Computed values

[r2SCAN+rVV10] PaUO4Cl2 (P-1, triclinic): total magnetic moment = 0.00 μB/formula unit
[r2SCAN+rVV10] CoNi2 (C2/c, monoclinic): total magnetic moment = 3.32 μB/formula unit
[r2SCANh] La6Cu7ScO14 (R-3): total magnetic moment = 0.00 μB/formula unit
[r2SCAN+rVV10] BiCuVO6 (P-31m) (remark: the magnetic order is undecided): total magnetic moment = 1.03 μB/formula unit